[r2SCAN] Al5Fe2Hf in I4/mmm, tetragonal: distance between the nearest iron and aluminum atoms = 2.55 angstrom, distance between the nearest hafnium and aluminum atoms = 2.77 angstrom
[r2SCAN+rVV10] rhombohedral LaAlO3(01-12)/trigonal Rb2PtC2(10-10): minimum atom–atom distance between film and substrate = 2.68 angstrom
[r2SCAN+rVV10] UTeSe in Pnma: volume = 26 A^3/atom
[r2SCAN+rVV10] Cs8Sb2S in Immm, orthorhombic: antimony electric field gradient (V_zz) = -5.13 ×10²¹ V/m², asymmetry parameter η of the Sb EFG tensor = 0.89, unsigned quadrupole coupling constant (QCC) of Sb = 67.3 MHz, frequency of the uppermost Sb NQR line = 18.1 MHz, sulfur electric field gradient (V_zz) = 3.23 ×10²¹ V/m², asymmetry parameter η of the S EFG tensor = 0.18